DFT results

When the (010) surface of Mg3HfTi2N6 (C2/m) (4.6 Å film) is calculated with optB88-vdW (remark: doubtful: it includes the strain energy of another functional's geometry), the γ_surf is 3.09 J m⁻².
We ran DFT-r2SCAN on Mo2C (Pbcn) and found that its elastic stiffness C11 is 481 GPa, its elastic stiffness C12 is 224 GPa, its elastic stiffness C13 is 239 GPa, its elastic stiffness C22 is 507 GPa, its elastic stiffness C23 is 176 GPa and its elastic stiffness C33 is 509 GPa.
When hole transport in scandium(III) selenide (Sc2Se3) (Fddd) is calculated with r2SCAN+SOC (remark: The undoped crystal's own electrons and holes change the coefficient by 10 μV/K or more up to 10¹⁸ per cm³ at 900 K, and the second set's often at heavier doping and lower temperature too. Those values hang on the gap, and on giving electrons and holes the same relaxation time. r2SCAN usually makes a gap too narrow. HSE06 gives these bands a gap of 1.30 eV), the Seebeck coefficient (1e+18 cm⁻³ doping, 600 K) is 539 μV/K, the Seebeck coefficient (1e+19 cm⁻³ doping, 600 K) is 343 μV/K, the Seebeck coefficient (1e+20 cm⁻³ doping, 600 K) is 162 μV/K and the Seebeck coefficient (1e+21 cm⁻³ doping, 600 K) is 46 μV/K.
When electrons as charge carriers in Ag2ZnSiO4 (Pc) is calculated with HSE06+SOC, the maximum power factor divided by relaxation time at room temperature is 2.5 ×10¹⁰ W/(m K² s), the maximum power factor divided by relaxation time at 600 K is 7.0 ×10¹⁰ W/(m K² s) and the maximum power factor divided by relaxation time at 900 K is 13 ×10¹⁰ W/(m K² s).
We ran an optimally tuned hybrid with spin-orbit coupling on yttrium scandate (YScO3) (Pnma) and found that its calculated bandgap is 7.10 eV. In the lab, YScO3 (amorphous) shows a band gap of 6.0 eV (film).
We ran r2SCAN+U on Na4NiPd3O8 (C2/m) and found that its average QTAIM charge of Na is 0.87 e, its average QTAIM charge of Ni is 1.27 e, its average QTAIM charge of Pd is 1.25 e and its average QTAIM charge of O is -1.06 e.
When Cr2Ir (Fd-3m) is calculated with PET-OMat-S (machine-learned potential), the enthalpy of formation is -0.12 eV per atom.
When RhZnGe (P4/nmm) is calculated with DFT-r2SCAN, the volumetric mass density is 9.02 g/cm3.
We ran r2SCAN+rVV10 on Pnma GeS(100) on C2/m HgCdO2(100) and found that its interfacial work of separation is 0.66 J m⁻², its shortest film–substrate distance is 1.98 Å and its dipole potential step across the interface is -0.06 eV.
We ran HSE06+SOC on electrons as charge carriers in γ-magnesium orthosilicate and found that its maximum power factor divided by relaxation time at room temperature is 2.6 ×10¹⁰ W/(m K² s), its maximum power factor divided by relaxation time at 600 K is 7.3 ×10¹⁰ W/(m K² s) and its maximum power factor divided by relaxation time at 900 K is 13 ×10¹⁰ W/(m K² s).
When C36H34O2 (P-1) is calculated with DFT-HSE06, the calculated smallest direct band-gap energy Eg,dir is 2.48 eV and the bandgap calculated with spin–orbit coupling (SOC) is 2.40 eV.
We ran DFT-r2SCAN on the MgCdZn2O4(120) surface (Pmn21) and found that its γ_surf is 1.16 J m⁻².